Zn₂MnTe₃ in #9
functional: r²SCAN+rVV10 and PBEsol+U
remark: signs depend on the cell's orientation
piezoelectric modulus d31: 0.3 pC/N
piezoelectric modulus d32: 0.3 pC/N
piezoelectric modulus d33: -0.7 pC/N
piezoelectric modulus d35: 0.2 pC/N

Ba₆SbS₂Cl₃ in #12
functional: r²SCAN+rVV10
Fermi-level DOS including spin-orbit effects: 0.35 per eV per atom

CaPd₆Sn in #187
functional: r2SCAN
CIELAB lightness: 81
color coordinate a*: -1
CIELAB b* (+ yellow, − blue): 8
C* (CIELAB color): 8

ordered Cd₀.₂Zn₀.₈S₀.₄Te₀.₆ in #8
functional: r2SCAN
unit-cell edge length a: 7.271 Å
unit-cell parameter b: 4.198 Å
unit-cell edge length c: 17.25 Å

WGe₂ in #139
functional: HSE06 + spin-orbit coupling
intrinsic S at 300 K: -6 μV K⁻¹
intrinsic S at 600 K: -13 μV K⁻¹
intrinsic S at 900 K: -19 μV K⁻¹

Na₂ReH₉ in #62
functional: HSE06
theoretical E_g^dir: 6.28 eV
theoretical E_g (with SOC): 6.11 eV
theoretical direct band gap with SOC: 6.12 eV

Sr₃GeO₅ in #130, at 300 K
functional: r2SCAN
a-axis lattice thermal conductivity: 2.4 W/(m·K)
b-axis lattice thermal conductivity: 2.4 W/(m·K)
lattice thermal conductivity along the c axis: 2.1 W/(m·K)

layered double perovskite La₂CuSnO₆
functional: r²SCAN shifted to the HSE06 gap
direct optical absorption onset E_onset at 1 μm⁻¹: 3.39 eV
theoretical absorption onset relative to the band gap: 0.09 eV
direct optical absorption onset E_onset at 10 μm⁻¹: 3.59 eV
direct optical absorption coefficient α at λ = 589 nm: 0.00 per μm
limiting efficiency of a 0.5-micrometre-thick solar cell based on the direct absorption spectrum: 1.7 %

V13C8S6 in P-31m
functional: a learned potential, on a structure that the potential relaxed and DFT didn't
volume after relaxation with a machine-learning interatomic potential instead of DFT: 11.55 A^3/atom
E_f (MLIP energy and geometry, not DFT-relaxed): -0.717 eV/atom
MLIP energy above competing phases (MLIP-relaxed structure, no DFT relaxation): 70 meV per atom

Y2NiPd in P21/m
functional: r2SCAN
bare intraband plasma frequency ħω_p: 4.30 eV
smallest eigenvalue of the unscreened plasma frequency tensor: 3.27 eV
lowest plasmon excitation energy: 11.66 eV
Q_LSP (−ε′/ε″) at 633 nm: 0.25
solar absorptance α_s (opaque): 41 %
light transmittance τ_v of a 10 nm layer: 28 %

Ag₃IrBr₈ in #166
functional: r²SCAN+rVV10
real part of the dielectric function at 633 nm: 2.9
imaginary part of the relative permittivity at 633 nm: 1.5

C20H30Br2Th in Fmm2
functional: r²SCAN+rVV10
hole effective mass along the b axis: 3.6 m_e
hole effective mass along the a axis: 4.1 m_e

W₃Al in #223, (111) slab
functional: r2SCAN
surface energy γ: 3.46 J m⁻²

LaCu₂InO₅ in #2
functional: r2SCAN
highest magnetic moment on any atom: 0.61 μ_B
μ_0M: 0.03 T
energy by which FM order is favored over the best competing order: -45 meV per magnetic atom

AgPSe in #62
functional: r2SCAN
unit-cell edge length a: 12.41 Å
unit-cell parameter b: 3.651 Å
unit-cell edge length c: 6.014 Å
density: 5.308 g/cm3
mean NN distance: 2.291 Å
average distance from P to its 4 nearest neighbors: 2.319 Å

Ta₇Ir₆B₈ in #175
functional: r2SCAN
remark: metallic, and in good metals electrons carry most of the heat
ratio of bulk modulus to shear modulus: 2.22
compressional wave velocity: 5.57 km/s
transverse sound velocity: 2.95 km/s
average sound velocity: 3.30 km/s
Debye temp.: 431 K
minimum phonon thermal conductivity: 1.2 W/(m·K)